Simulation summary

Calculations on the SnAuCa4N2 (010) surface (space group Amm2, No. 38) (7.0 Å thick) with PET-MAD-S 1.6 (machine-learned potential) yield a specific surface energy of 1.03 J m-2. Calculations on the Th2SBr2 (0001) surface (space group R-3m, No. 166) with r²SCAN+rVV10 yield a specific surface energy of 0.13 J m-2. With r²SCAN+SOC, we obtain for the Au6RhZr2 (010) surface (space group C2/m, No. 12) (3.8 Å thick) (remark: doubtful: it includes the strain energy of another functional's geometry) a specific surface energy of 1.47 J m-2. Calculations on the BeCd3Te4 (210) surface (space group P-43m, No. 215) with r²SCAN yield a specific surface energy of 0.35 J m-2.